We ran DFT (r2SCAN) on intermetallic Cu23Ag17(011) surface [P1, #1] and found that its E_surf is 1.19 J/m².
We ran DFT (r2SCAN) on a (0001)-oriented surface of thallium lanthanum sulfide TlLaS2 [R-3m, #166] and found that its E_surf is 0.17 J/m².
When intermetallic Zr4ZnIn(110) surface [C2/m, #12] (10.9-Å-thick slab) is calculated with DFT (PBEsol), the E_surf is 1.78 J/m².
We ran r2SCAN+rVV10 on the (010) surface of beta-SnSe [Cmcm] and found that its E_surf is 0.26 J/m².
When a (102)-oriented surface of thallium indium selenide TlInSe2 [I-42d, #122] is calculated with r2SCAN+rVV10, the E_surf is 0.42 J/m².
We ran DFT (PBEsol) on LaFeCN(100) surface [P4/nmm, #129] (9.0-Å-thick slab) and found that its E_surf is 1.91 J/m².
We ran r2SCAN+rVV10 on intermetallic LaGaBi2(10-10) surface [P6/mmm, #191] and found that its E_surf is 0.97 J/m².
When the (011) surface of Ag2WO4 [Pnnm] is calculated with DFT (r2SCAN), the E_surf is 0.36 J/m².
We ran r2SCAN+rVV10 on KAu3SnSi2Te6(01-15) surface [R3, #146] and found that its E_surf is 0.35 J/m².
When 4H-CdBr2(11-28) surface is calculated with r2SCAN+rVV10, the E_surf is 0.27 J/m².
We ran r2SCAN+rVV10 on Ta4BTe8(210) surface [Pbam, #55] and found that its E_surf is 0.44 J/m².
We ran hybrid DFT (HSE06) on intermetallic MgIr2Sn2(11-20) surface [P-3m1, #164] (8.9-Å-thick slab) (remark: doubtful: it includes the strain energy of another functional's geometry) and found that its E_surf is 1.17 J/m².
When BiCrTeO6(11-24) surface [P-31c, #163] is calculated with DFT (r2SCAN), the E_surf is 1.06 J/m².
When a (10-10)-oriented surface of scandium nickel gallium germanide Sc3NiGa3Ge2 [P-62m, #189] (22.9-Å-thick slab) is calculated with hybrid DFT (HSE06) (remark: doubtful: it includes the strain energy of another functional's geometry), the E_surf is 1.01 J/m².
When the (10-10) surface of SrCo2Ga3 [P6/mmm] is calculated with DFT (r2SCAN), the E_surf is 0.99 J/m².
When a (101)-oriented surface of niobium telluride Nb5Te4 [I4/m, #87] (3.4-Å-thick slab) is calculated with hybrid DFT (HSE06) (remark: doubtful: it includes the strain energy of another functional's geometry), the E_surf is 1.10 J/m².
We ran DFT (r2SCAN) on a (11-20)-oriented surface of barium tin tungsten oxide Ba2SnWO6 [R-3, #148] and found that its E_surf is 0.15 J/m².
When intermetallic MgCu2Be3(0001) surface [P6/mmm, #191] is calculated with DFT (r2SCAN), the E_surf is 2.00 J/m².
We ran r2SCAN+rVV10 on zinc blende InBi(110) surface and found that its E_surf is 0.43 J/m².
We ran r2SCAN+U on NiAs2O4(100) surface [P4_2/mbc, #135] and found that its E_surf is 0.47 J/m².
When rhombohedral GeSe(02-21) surface is calculated with r2SCAN+D4, the E_surf is 0.45 J/m².
When intermetallic TaAl(010) surface [Cmmm, #65] is calculated with DFT (r2SCAN), the E_surf is 2.19 J/m².
When intermetallic ScAgIn(0001) surface [P-62m, #189] is calculated with DFT (r2SCAN), the E_surf is 1.25 J/m².
When Na2Pd(NO3)4(001) surface [P2_1/c, #14] (outermost layer half a layer of O, subsurface O, N, O, half a layer of O and Na) is calculated with DFT (r2SCAN), the E_surf is 0.21 J/m².